hexagonal MgMn2C (P63/mmc) was studied in r2SCAN, where its nearest neighbours (Mn–C) equals 1.99 Å and its nearest neighbours (Mg–Mn) equals 2.92 Å.
Within r2SCAN, orthorhombic BaSrPd2 (Amm2) is found to have a nearest neighbours (Pd–Pd) of 2.81 Å, a nearest neighbours (Sr–Pd) of 3.20 Å and a nearest neighbours (Ba–Pd) of 3.27 Å.
Within r2SCAN, orthorhombic Cu5NiS4 (Pmmn) is found to have a nearest neighbours (Ni–S) of 2.26 Å and a nearest neighbours (Cu–S) of 2.27 Å.
tetragonal Bi2PtO4 (P4/ncc) was studied in r2SCAN, where its nearest neighbours (Pt–O) equals 2.03 Å and its nearest neighbours (Bi–O) equals 2.15 Å.
Within r2SCAN+U, tetragonal Sr3Co2O4Cl2 (I4/mmm) is found to have a nearest neighbours (Co–O) of 2.01 Å, a nearest neighbours (Sr–O) of 2.60 Å and a nearest neighbours (Co–Cl) of 2.85 Å.
Within r2SCAN, orthorhombic NaZn2(SeO3)2(OH) (Pnma) is found to have a nearest neighbours (H–O) of 0.97 Å, a nearest neighbours (Se–O) of 1.70 Å, a nearest neighbours (Zn–O) of 2.03 Å and a nearest neighbours (Na–O) of 2.29 Å.
monoclinic Na4Li5(BO3)3 (C2/c) was studied in r2SCAN, where its nearest neighbours (B–O) equals 1.37 Å, its nearest neighbours (Li–O) equals 1.87 Å and its nearest neighbours (Na–O) equals 2.25 Å.
Within r2SCAN, monoclinic CaYSc2S4 (P2/m) is found to have a nearest neighbours (Sc–S) of 2.64 Å, a nearest neighbours (Y–S) of 2.75 Å and a nearest neighbours (Ca–S) of 2.76 Å.